DFT results

* tetragonal InLa2Sc [I4/mmm]: r2SCAN unscreened plasma frequency 3.28 eV, rms Fermi velocity ⟨v_F²⟩^(1/2) 3.57 ×10⁵ m/s, interconnect figure of merit ρλ 17.4 ×10⁻¹⁶ Ω m², minimum plasma frequency 3.20 eV, ωp,max 3.32 eV, ρ × λ (best axis) 16.7 ×10⁻¹⁶ Ω m²
* orthorhombic AsPdPt3 [Cmcm]: r2SCAN unscreened plasma frequency 5.29 eV, rms Fermi velocity ⟨v_F²⟩^(1/2) 6.06 ×10⁵ m/s, interconnect figure of merit ρλ 11.4 ×10⁻¹⁶ Ω m², minimum plasma frequency 4.95 eV, ωp,max 5.89 eV, ρ × λ (best axis) 9.96 ×10⁻¹⁶ Ω m²
* tetragonal As4PdPt3Sr2 [P-4m2]: r2SCAN unscreened plasma frequency 3.81 eV, rms Fermi velocity ⟨v_F²⟩^(1/2) 4.32 ×10⁵ m/s, interconnect figure of merit ρλ 18.3 ×10⁻¹⁶ Ω m², minimum plasma frequency 2.64 eV, ωp,max 4.28 eV, ρ × λ (best axis) 14.1 ×10⁻¹⁶ Ω m²
* rhombohedral Ag3InSc4 [R-3m]: r2SCAN unscreened plasma frequency 4.44 eV, rms Fermi velocity ⟨v_F²⟩^(1/2) 4.59 ×10⁵ m/s, interconnect figure of merit ρλ 11.8 ×10⁻¹⁶ Ω m², minimum plasma frequency 4.29 eV, ωp,max 4.51 eV, ρ × λ (best axis) 11.3 ×10⁻¹⁶ Ω m²
* tetragonal CuPt9Y2 [P4/mmm]: r2SCAN unscreened plasma frequency 4.10 eV, rms Fermi velocity ⟨v_F²⟩^(1/2) 3.46 ×10⁵ m/s, interconnect figure of merit ρλ 11.7 ×10⁻¹⁶ Ω m², minimum plasma frequency 2.68 eV, ωp,max 4.65 eV, ρ × λ (best axis) 9.52 ×10⁻¹⁶ Ω m²
* orthorhombic BiTi2Zr [Cmcm]: r2SCAN unscreened plasma frequency 2.85 eV, rms Fermi velocity ⟨v_F²⟩^(1/2) 3.58 ×10⁵ m/s, interconnect figure of merit ρλ 24.2 ×10⁻¹⁶ Ω m², minimum plasma frequency 1.21 eV, ωp,max 3.41 eV, ρ × λ (best axis) 17.5 ×10⁻¹⁶ Ω m²
* monoclinic Ca2InRh2 [C2/c]: r2SCAN unscreened plasma frequency 3.08 eV, rms Fermi velocity ⟨v_F²⟩^(1/2) 4.37 ×10⁵ m/s, interconnect figure of merit ρλ 23.7 ×10⁻¹⁶ Ω m², minimum plasma frequency 2.83 eV, ωp,max 3.33 eV, ρ × λ (best axis) 20.8 ×10⁻¹⁶ Ω m²
* orthorhombic Cu2La2Si3 [Cmcm]: r2SCAN unscreened plasma frequency 2.22 eV, rms Fermi velocity ⟨v_F²⟩^(1/2) 4.52 ×10⁵ m/s, interconnect figure of merit ρλ 48.7 ×10⁻¹⁶ Ω m², minimum plasma frequency 1.25 eV, ωp,max 2.67 eV, ρ × λ (best axis) 34.8 ×10⁻¹⁶ Ω m²
* tetragonal CaGeNb [P4/nmm]: r2SCAN unscreened plasma frequency 3.49 eV, rms Fermi velocity ⟨v_F²⟩^(1/2) 4.42 ×10⁵ m/s, interconnect figure of merit ρλ 21.3 ×10⁻¹⁶ Ω m², minimum plasma frequency 1.04 eV, ωp,max 4.21 eV, ρ × λ (best axis) 15.4 ×10⁻¹⁶ Ω m²
* cubic Ir7Sc4Si6 [Im-3m]: r2SCAN unscreened plasma frequency 2.65 eV, rms Fermi velocity ⟨v_F²⟩^(1/2) 3.32 ×10⁵ m/s, interconnect figure of merit ρλ 24.6 ×10⁻¹⁶ Ω m²
* monoclinic AsCrTe4 [P2/m]: r²SCAN+rVV10 unscreened plasma frequency 2.49 eV, rms Fermi velocity ⟨v_F²⟩^(1/2) 4.29 ×10⁵ m/s, interconnect figure of merit ρλ 36.9 ×10⁻¹⁶ Ω m², minimum plasma frequency 1.79 eV, ωp,max 3.07 eV, ρ × λ (best axis) 25.5 ×10⁻¹⁶ Ω m²
* Ca4PtAg3 [Pm]: r2SCAN unscreened plasma frequency 4.01 eV, rms Fermi velocity ⟨v_F²⟩^(1/2) 5.90 ×10⁵ m/s, interconnect figure of merit ρλ 19.4 ×10⁻¹⁶ Ω m², minimum plasma frequency 3.57 eV, ωp,max 4.46 eV, ρ × λ (best axis) 16.1 ×10⁻¹⁶ Ω m²
* tetragonal Ba5Ga2Sb [I4/mcm]: r2SCAN unscreened plasma frequency 1.77 eV, rms Fermi velocity ⟨v_F²⟩^(1/2) 3.34 ×10⁵ m/s, interconnect figure of merit ρλ 56.0 ×10⁻¹⁶ Ω m², minimum plasma frequency 1.01 eV, ωp,max 2.04 eV, ρ × λ (best axis) 42.6 ×10⁻¹⁶ Ω m²
* tetragonal MoNbRu [P4/nmm]: r2SCAN unscreened plasma frequency 4.59 eV, rms Fermi velocity ⟨v_F²⟩^(1/2) 4.45 ×10⁵ m/s, interconnect figure of merit ρλ 11.3 ×10⁻¹⁶ Ω m², minimum plasma frequency 4.21 eV, ωp,max 4.76 eV, ρ × λ (best axis) 10.2 ×10⁻¹⁶ Ω m²
* monoclinic Ba2MgSn3 [Cm]: r2SCAN unscreened plasma frequency 0.98 eV, rms Fermi velocity ⟨v_F²⟩^(1/2) 3.49 ×10⁵ m/s, interconnect figure of merit ρλ 191 ×10⁻¹⁶ Ω m², minimum plasma frequency 0.67 eV, ωp,max 1.28 eV, ρ × λ (best axis) 123 ×10⁻¹⁶ Ω m²
* tetragonal LaScY14 [P4/mmm]: r2SCAN unscreened plasma frequency 2.26 eV, rms Fermi velocity ⟨v_F²⟩^(1/2) 2.08 ×10⁵ m/s, interconnect figure of merit ρλ 21.7 ×10⁻¹⁶ Ω m², minimum plasma frequency 2.19 eV, ωp,max 2.30 eV, ρ × λ (best axis) 21.1 ×10⁻¹⁶ Ω m²
* monoclinic Ag5Br12Rh [C2/m]: r²SCAN+rVV10 unscreened plasma frequency 0.95 eV, rms Fermi velocity ⟨v_F²⟩^(1/2) 1.15 ×10⁵ m/s, interconnect figure of merit ρλ 68.9 ×10⁻¹⁶ Ω m², minimum plasma frequency 0.77 eV, ωp,max 1.11 eV, ρ × λ (best axis) 53.1 ×10⁻¹⁶ Ω m²
* tetragonal As3GaPt4Sr2 [P-4m2]: r2SCAN unscreened plasma frequency 4.19 eV, rms Fermi velocity ⟨v_F²⟩^(1/2) 4.80 ×10⁵ m/s, interconnect figure of merit ρλ 14.6 ×10⁻¹⁶ Ω m², minimum plasma frequency 2.54 eV, ωp,max 4.80 eV, ρ × λ (best axis) 11.3 ×10⁻¹⁶ Ω m²
* monoclinic Bi2CoMgO6 [P2_1/c]: r²SCAN+U unscreened plasma frequency 1.33 eV, rms Fermi velocity ⟨v_F²⟩^(1/2) 1.53 ×10⁵ m/s, interconnect figure of merit ρλ 45.2 ×10⁻¹⁶ Ω m², minimum plasma frequency 1.09 eV, ωp,max 1.65 eV, ρ × λ (best axis) 31.3 ×10⁻¹⁶ Ω m²
* YMn4Ga8 [I4/mmm]: r2SCAN unscreened plasma frequency 1.77 eV, rms Fermi velocity ⟨v_F²⟩^(1/2) 2.09 ×10⁵ m/s, interconnect figure of merit ρλ 35.8 ×10⁻¹⁶ Ω m², minimum plasma frequency 1.67 eV, ωp,max 1.82 eV, ρ × λ (best axis) 33.5 ×10⁻¹⁶ Ω m²
* Li3CmBi2 [P-3m1]: r2SCAN unscreened plasma frequency 0.86 eV, rms Fermi velocity ⟨v_F²⟩^(1/2) 4.45 ×10⁵ m/s, interconnect figure of merit ρλ 320 ×10⁻¹⁶ Ω m², minimum plasma frequency 0.78 eV, ωp,max 1.01 eV, ρ × λ (best axis) 283 ×10⁻¹⁶ Ω m²
* orthorhombic InNi2Sc6 [Immm]: r2SCAN unscreened plasma frequency 1.44 eV, rms Fermi velocity ⟨v_F²⟩^(1/2) 1.27 ×10⁵ m/s, interconnect figure of merit ρλ 33.7 ×10⁻¹⁶ Ω m², minimum plasma frequency 1.28 eV, ωp,max 1.56 eV, ρ × λ (best axis) 29.4 ×10⁻¹⁶ Ω m²
* tetragonal As4Ni3Sr2Zn [P-4m2]: r2SCAN unscreened plasma frequency 3.53 eV, rms Fermi velocity ⟨v_F²⟩^(1/2) 4.93 ×10⁵ m/s, interconnect figure of merit ρλ 20.3 ×10⁻¹⁶ Ω m², minimum plasma frequency 2.35 eV, ωp,max 3.99 eV, ρ × λ (best axis) 16.0 ×10⁻¹⁶ Ω m²
* orthorhombic Hf2RhSc [Immm]: r2SCAN unscreened plasma frequency 4.25 eV, rms Fermi velocity ⟨v_F²⟩^(1/2) 4.75 ×10⁵ m/s, interconnect figure of merit ρλ 13.7 ×10⁻¹⁶ Ω m², minimum plasma frequency 3.51 eV, ωp,max 5.42 eV, ρ × λ (best axis) 8.75 ×10⁻¹⁶ Ω m²
* trigonal Ca2RhZn6 [P-3m1]: r2SCAN unscreened plasma frequency 4.68 eV, rms Fermi velocity ⟨v_F²⟩^(1/2) 6.42 ×10⁵ m/s, interconnect figure of merit ρλ 15.3 ×10⁻¹⁶ Ω m², minimum plasma frequency 4.67 eV, ωp,max 4.71 eV, ρ × λ (best axis) 15.1 ×10⁻¹⁶ Ω m²
* tetragonal AsCaPt3 [I4mm]: r2SCAN unscreened plasma frequency 3.74 eV, rms Fermi velocity ⟨v_F²⟩^(1/2) 4.18 ×10⁵ m/s, interconnect figure of merit ρλ 15.3 ×10⁻¹⁶ Ω m², minimum plasma frequency 3.49 eV, ωp,max 4.19 eV, ρ × λ (best axis) 12.4 ×10⁻¹⁶ Ω m²
* tetragonal Cu4Zn4Zr [I4/mmm]: r2SCAN unscreened plasma frequency 5.39 eV, rms Fermi velocity ⟨v_F²⟩^(1/2) 6.57 ×10⁵ m/s, interconnect figure of merit ρλ 11.7 ×10⁻¹⁶ Ω m², minimum plasma frequency 4.22 eV, ωp,max 7.19 eV, ρ × λ (best axis) 7.08 ×10⁻¹⁶ Ω m²
* trigonal Al6BFe10 [P-31m]: r2SCAN unscreened plasma frequency 3.64 eV, rms Fermi velocity ⟨v_F²⟩^(1/2) 3.41 ×10⁵ m/s, interconnect figure of merit ρλ 15.5 ×10⁻¹⁶ Ω m², minimum plasma frequency 3.53 eV, ωp,max 3.85 eV, ρ × λ (best axis) 13.1 ×10⁻¹⁶ Ω m²
* tetragonal Al2NTi6 [I4/mmm]: r2SCAN unscreened plasma frequency 1.92 eV, rms Fermi velocity ⟨v_F²⟩^(1/2) 1.56 ×10⁵ m/s, interconnect figure of merit ρλ 22.7 ×10⁻¹⁶ Ω m², minimum plasma frequency 1.73 eV, ωp,max 2.01 eV, ρ × λ (best axis) 20.9 ×10⁻¹⁶ Ω m²
* TiSnAs [P4/nmm]: r2SCAN unscreened plasma frequency 5.30 eV, rms Fermi velocity ⟨v_F²⟩^(1/2) 6.19 ×10⁵ m/s, interconnect figure of merit ρλ 12.2 ×10⁻¹⁶ Ω m², minimum plasma frequency 3.74 eV, ωp,max 5.93 eV, ρ × λ (best axis) 9.95 ×10⁻¹⁶ Ω m²
* rhombohedral InMg2Pd2 [R-3m]: r2SCAN unscreened plasma frequency 6.93 eV, rms Fermi velocity ⟨v_F²⟩^(1/2) 9.77 ×10⁵ m/s, interconnect figure of merit ρλ 10.4 ×10⁻¹⁶ Ω m², minimum plasma frequency 5.49 eV, ωp,max 7.55 eV, ρ × λ (best axis) 9.13 ×10⁻¹⁶ Ω m²
* SrCa2SnN [P4/mmm]: r²SCAN+rVV10 unscreened plasma frequency 2.90 eV, rms Fermi velocity ⟨v_F²⟩^(1/2) 3.62 ×10⁵ m/s, interconnect figure of merit ρλ 23.6 ×10⁻¹⁶ Ω m², minimum plasma frequency 2.01 eV, ωp,max 3.26 eV, ρ × λ (best axis) 18.0 ×10⁻¹⁶ Ω m²